{"formula": "TaMnIrAl", "sg": "F-43m", "xc": "PBEsol", "cell volume V [Å³]": 222.6, "number of atoms in the cell": 16}
{"formula": "CsMgMn2Cl8", "sg": "P-3", "xc": "r²SCAN+U+rVV10", "cell volume V [Å³]": 313.4, "number of formula units Z": 1, "volume per atom [Å³]": 26.12}
{"formula": "C22H10Cl4N2", "sg": "P-1", "xc": "PET-OMat-S+D3(BJ) (machine-learned potential)", "unit cell volume (38 atoms) [Å³]": 468.5}
{"formula": "Mo6MnFeAl4C4", "sg": "Cm", "xc": "r2SCAN", "conventional cell volume (Z = 2) [Å³]": 405.1}
{"formula": "PtCu3", "sg": "P63/mmc", "xc": "r²SCAN+SOC", "unit cell volume (Z = 2) [Å³]": 99.86}
{"formula": "Pd3Si", "sg": "Pnma", "xc": "BEEF-vdW", "unit cell volume [Å³]": 242.4, "number of atoms in the cell": 16}
{"formula": "Y2HfTiN2O4", "sg": "C2", "xc": "PBEsol", "unit cell volume (20 atoms) [Å³]": 242.3}
{"formula": "Ba4Sr5Cd3Mo4O24", "sg": "P-1", "xc": "r2SCAN", "unit cell volume (Z = 1) [Å³]": 575.2, "volume per atom [Å³]": 14.38}
{"formula": "Eu2(SO4)F2", "sg": "C2/c", "xc": "r²SCAN+rVV10", "conventional cell volume [Å³]": 487.4, "number of formula units Z": 4}
{"formula": "CdHg2Zn2Se5", "sg": "Imm2", "xc": "r2SCAN", "unit-cell volume [Å³]": 530.4, "number of formula units Z": 2}
{"formula": "C54-TiSi2", "xc": "PBEsol", "unit cell volume [Å³]": 332.1, "number of atoms in the cell": 24}
{"formula": "ZnIn2Se4", "sg": "C2", "xc": "PBEsol", "cell volume V [Å³]": 371.2, "number of formula units Z": 2, "volume per atom [Å³]": 26.51}